When lead zirconate (space group Pba2) is calculated with r2SCAN, the energy separation ΔE to the next valence band is 0.00 eV.

When Tl2O (space group R-3m) is calculated with r2SCAN+rVV10, the energy separation ΔE to the next valence band is 0.72 eV.